Within r2SCAN+rVV10 with HSE06 band edges, Pmn21 Cu2ZnSiS4(110) on Fm-3m PbSe(100) is found to have a valence-band offset (film minus the substrate) of -0.255 eV and a conduction-band offset (film minus the substrate) of 2.13 eV.
Within r2SCAN+rVV10 with HSE06 band edges, cubic InAs(110) on a hexagonal Na$_3$P(0001) substrate is found to have a valence-band offset (film minus the substrate) of 0.12 eV and a conduction-band offset (film minus the substrate) of -0.75 eV.
Within r2SCAN+rVV10 with HSE06 band edges, Fddd Sc2S3(001) on P-31m SrSb2O6(10-12) is found to have a valence-band offset (film minus the substrate) of 2.75 eV and a conduction-band offset (film minus the substrate) of -0.17 eV.
Within r2SCAN+rVV10 with HSE06 band edges, trigonal BaZnO$_2$(0001) on a tetragonal BaCu$_2$O$_2$(100) substrate is found to have a valence-band offset (film minus the substrate) of -1.12 eV and a conduction-band offset (film minus the substrate) of 0.27 eV.
Fm-3m SrF2(110) on Pm-3m BaSnO3(100), fit 4 was studied in r2SCAN+rVV10 with HSE06 band edges, where its valence-band offset (film minus the substrate) equals -2.86 eV and its conduction-band offset (film minus the substrate) equals 3.63 eV.
Within r2SCAN+rVV10 with HSE06 band edges, P-3m1 MgI2(0001) on P63mc CdS(0001)B, fit 2 is found to have a valence-band offset (film minus the substrate) of -1.27 eV and a conduction-band offset (film minus the substrate) of 0.674 eV.
orthorhombic YScO$_3$(110) on an orthorhombic PdF$_4$(100) substrate was studied in r2SCAN+rVV10 with HSE06 band edges, where its valence-band offset (film minus the substrate) equals 1.30 eV and its conduction-band offset (film minus the substrate) equals 4.65 eV.
Within r2SCAN+rVV10 with HSE06 band edges, orthorhombic Cs$_2$S(100) on a tetragonal ZnSiAs$_2$(100) substrate is found to have a valence-band offset (film minus the substrate) of 0.820 eV and a conduction-band offset (film minus the substrate) of 2.34 eV.